Computed values

InSe [P41212] by DFT-PBEsol -> unit-cell volume 570.7 Å³, number of formula units Z 8
perovskite SrHfS3 by r²SCAN+rVV10 -> unit-cell volume (20 atoms) 460.0 Å³, volume per atom 23.00 Å³
FeSnSe2 [Pmmn] by DFT (r2SCAN) -> unit-cell volume (Z = 2) 208.9 Å³
HfZr3O8 [I-42m] by DFT (r2SCAN) -> unit-cell volume (24 atoms) 270.0 Å³
Y6Zn2Bi [Immm] by DFT (r2SCAN) -> unit-cell volume (Z = 4) 1011 Å³
ScZr4P5 [I4/mmm] by DFT (r2SCAN) -> unit-cell volume 370.8 Å³, number of formula units Z 2
IrAsSe [Pmn21] by r²SCAN+rVV10 -> unit-cell volume (6 atoms) 109.3 Å³
TeI2 [P42/mnm] by DFT (r2SCAN) -> unit-cell volume 316.4 Å³, number of formula units Z 2
Ta6N5 [R-3m] by DFT (r2SCAN) -> unit-cell volume (hexagonal axes) 375.5 Å³, number of atoms in the cell 33
double perovskite Ba2InSbO6 by DFT (r2SCAN) -> unit-cell volume (Z = 4) 570.0 Å³
Cs2PtC2 [P-3m1] by CHGNet 0.3.0 (machine-learned potential) -> unit-cell volume (Z = 1) 155.6 Å³
Ba3Ag3Au2 [Cmcm] by DFT (r2SCAN) -> unit-cell volume 990.7 Å³, number of atoms in the cell 32, volume per atom 30.96 Å³